At the DFT-PBE level, Cs2AgCrCl6 (P-3m1) shows a volume of the conventional unit cell of 313.1 Å³ and a number of formula units Z of 1.

At the r2SCAN+D3(BJ)-ATM+SOC level, AgAuCl4 (C2/c) shows a volume of the conventional unit cell (Z = 4) of 590.0 Å³.

At the DFT (r2SCAN) level, AgZnIn2 (R-3m) shows a volume of the conventional unit cell (hexagonal axes, Z = 3) of 247.6 Å³ and a volume per atom of 20.63 Å³.

At the r2SCAN+rVV10 level, Cs2ZnTiSe4 (Fddd) shows a volume of the conventional unit cell (Z = 8) of 2118 Å³.

According to hybrid DFT (HSE06), KIrSe2 (P-3m1) has a volume of the conventional unit cell of 92.52 Å³ and a number of formula units Z of 1.

At the DFT (r2SCAN) level, C14H3F4 (P-6) shows a volume of the conventional unit cell of 208.5 Å³ and a number of atoms in the cell of 21.

At the DFT (r2SCAN) level, TiMoAl2Si2 (F222) shows a volume of the conventional unit cell (24 atoms) of 349.7 Å³ and a volume per atom of 14.57 Å³.

At the r2SCAN+D4 level, La6AuTe5 (P-3m1) shows a volume of the conventional unit cell of 400.4 Å³ and a number of atoms in the cell of 12.

At the PET-OMat-S (machine-learned potential) level, Li2AgSb (F-43m) shows a volume of the conventional unit cell (16 atoms) of 295.3 Å³.

According to DFT-PBEsol, ordered Ga0.8Al0.2P0.4Sb0.6 (R3m) has a volume of the conventional unit cell (hexagonal axes, 30 atoms) of 757.5 Å³ and a volume per atom of 25.25 Å³.

According to r2SCAN+rVV10, RhZnSb (F-43m) has a volume of the conventional unit cell (12 atoms) of 221.8 Å³.

At the r2SCANh+SOC level, Ag3AsS4 (Pmn21) shows a volume of the conventional unit cell (16 atoms) of 361.5 Å³.

At the DFT (r2SCAN) level, cubic Rb3Bi (Fm-3m) shows a volume of the conventional unit cell (Z = 4) of 729.1 Å³.

According to PET-MAD-S 1.6 (machine-learned potential), ordered Hf0.5Ti0.5MoC2 (C2/m) has a volume of the conventional unit cell (16 atoms) of 172.5 Å³.

At the r2SCAN+rVV10 level, La3InBr3 (Pm-3m) shows a volume of the conventional unit cell (7 atoms) of 241.6 Å³.

At the DFT (r2SCAN) level, Sn2SeTe (Pmm2) shows a volume of the conventional unit cell of 122.3 Å³, a number of formula units Z of 1 and a volume per atom of 30.58 Å³.

According to DFT (r2SCAN), MoAl4 (Cm) has a volume of the conventional unit cell of 474.9 Å³ and a number of formula units Z of 6.

According to hybrid DFT (HSE06), rock-salt KCl (Fm-3m) has a volume of the conventional unit cell of 255.3 Å³ and a number of formula units Z of 4.

According to DFT-PBE, Co (Fm-3m) has a volume of the conventional unit cell of 43.60 Å³ and a number of atoms in the cell of 4.

According to DFT-PBEsol, fluorite-type PtAl2 (Fm-3m) has a volume of the conventional unit cell of 205.0 Å³ and a number of formula units Z of 4.

According to revPBE, bct Sn (I4/mmm) has a volume of the conventional unit cell of 57.69 Å³ and a number of atoms in the cell of 2.

According to DFT-PBEsol, BaSrMgAs2 (Cmc21) has a volume of the conventional unit cell of 592.0 Å³ and a number of formula units Z of 4.

At the r2SCAN+U level, Ca2Cu3O5 (Cmmm) shows a volume of the conventional unit cell (20 atoms) of 235.6 Å³.

At the DFT (r2SCAN) level, BaAgInGa2 (Imm2) shows a volume of the conventional unit cell of 246.4 Å³, a number of formula units Z of 2 and a volume per atom of 24.64 Å³.

At the SevenNet-l3i5 (machine-learned potential) level, CrMnV2O7 (C2) shows a volume of the conventional unit cell of 277.6 Å³ and a number of formula units Z of 2.

According to hybrid DFT (HSE06), Sr3Ga3Sn2TaO14 (P321) has a volume of the conventional unit cell of 328.9 Å³ and a number of formula units Z of 1.

At the DFT (r2SCAN) level, SiC (Pmm2) shows a volume of the conventional unit cell (Z = 4) of 85.24 Å³.

At the DFT-PBEsol level, WC-type ZrTe shows a volume of the conventional unit cell (2 atoms) of 46.66 Å³.

According to DFT (r2SCAN), HfGeS (P4/nmm) has a volume of the conventional unit cell of 104.2 Å³ and a number of atoms in the cell of 6.

At the DFT (r2SCAN) level, SnGe2C4Si (I-4) shows a volume of the conventional unit cell of 198.9 Å³ and a number of formula units Z of 2.

According to r2SCAN+U, Ba2Fe(HP2O7)(P2O7) (P1) has a volume of the conventional unit cell of 282.7 Å³, a number of formula units Z of 1 and a volume per atom of 12.85 Å³.

According to DFT (LDA), Os2CdZn4Ga (R-3m) has a volume of the conventional unit cell (hexagonal axes) of 332.3 Å³, a number of atoms in the cell of 24 and a volume per atom of 13.85 Å³.